compound & symmetry & theory & result \\
\hline
FrLi$_3$Cl$_4$ & Cmcm, no. 63 & r2SCAN & V$_{zz}$ at the Fr nucleus 17.7 ×10²¹ V/m²; asymmetry parameter of the electric field gradient at Fr 0.01 \\
NaCaRuCl$_6$ & P-31c, no. 163 & r2SCAN+rVV10 & V$_{zz}$ at the Cl nucleus 14.8 ×10²¹ V/m²; asymmetry parameter of the electric field gradient at Cl 0.38; size of the Cl NMR quadrupolar coupling C$_Q$ 29.3 MHz; maximum chlorine nuclear quadrupole resonance (NQR) frequency 15.0 MHz \\